Simulation summary

PBEsol+DMFT at 600 K with a fixed double counting gives Ti3GeC2 [P63/mmc] (double counting: fixed, bands: pbesol, kelvin: 600) a smaller of the magnetic-ion shares of the valence and conduction band edge states in DMFT, taken as 0 when no gap exists or a wide band sets it of 0.00 %.
PBEsol+DMFT at 600 K gives HfV4O6 [P-31m] a smaller of the magnetic-ion shares of the valence and conduction band edge states in DMFT, taken as 0 when no gap exists or a wide band sets it of 73 %.
PBEsol+DMFT at 600 K with a fixed double counting gives Fe3Co3Ga2 [Pmmm] a smaller of the magnetic-ion shares of the valence and conduction band edge states in DMFT, taken as 0 when no gap exists or a wide band sets it of 0.00 % and a mean persistent Fe moment (DMFT) of 2.01 μB.
r²SCAN+DMFT at 600 K predicts that Al2MoBO6 [Pnma] (double counting: following, bands: r2scan, kelvin: 600) has a smaller of the magnetic-ion shares of the valence and conduction band edge states in DMFT, taken as 0 when no gap exists or a wide band sets it of 83 %.
r²SCAN+DMFT at 600 K with a fixed double counting gives Sc3FeGe3 [C2/m] a smaller of the magnetic-ion shares of the valence and conduction band edge states in DMFT, taken as 0 when no gap exists or a wide band sets it of 0.00 % and a mean persistent Fe moment (DMFT) of 0.55 μB.
PBEsol+DMFT at 600 K with a fixed double counting gives Ti3CrO [Pm-3m] a smaller of the magnetic-ion shares of the valence and conduction band edge states in DMFT, taken as 0 when no gap exists or a wide band sets it of 0.00 %.
PBEsol+DMFT at 600 K with a fixed double counting gives Ti3NbC4 [Pm-3m] a smaller of the magnetic-ion shares of the valence and conduction band edge states in DMFT, taken as 0 when no gap exists or a wide band sets it of 0.00 %.
r²SCAN+DMFT at 300 K with a fixed double counting gives MnFeAs [P-62m] (double counting: fixed, bands: r2scan, kelvin: 300) a smaller of the magnetic-ion shares of the valence and conduction band edge states in DMFT, taken as 0 when no gap exists or a wide band sets it of 0.00 %.
r²SCAN+DMFT at 600 K with a fixed double counting gives HfFe4P2 [P4_2/mnm] (double counting: fixed, bands: r2scan, kelvin: 600) a smaller of the magnetic-ion shares of the valence and conduction band edge states in DMFT, taken as 0 when no gap exists or a wide band sets it of 0.00 %.
r²SCAN+DMFT at 600 K with a fixed double counting gives Cr3Mn2 [I4/mmm] (double counting: fixed, bands: r2scan, kelvin: 600) a smaller of the magnetic-ion shares of the valence and conduction band edge states in DMFT, taken as 0 when no gap exists or a wide band sets it of 0.00 %.
PBEsol+DMFT at 600 K with a fixed double counting gives B2 ScCo (double counting: fixed, bands: pbesol, kelvin: 600) a smaller of the magnetic-ion shares of the valence and conduction band edge states in DMFT, taken as 0 when no gap exists or a wide band sets it of 0.00 %.
PBEsol+DMFT at 1000 K predicts that MgMnF6 [R-3] (double counting: following, bands: pbesol, kelvin: 1000) has a smaller of the magnetic-ion shares of the valence and conduction band edge states in DMFT, taken as 0 when no gap exists or a wide band sets it of 76 %.